Simulation summary

Crystal  Space group  Functional  Lowest optical vibration at Γ [cm⁻¹]
orthorhombic Cu₂La₂O₅  Pbam  r²SCAN+U  57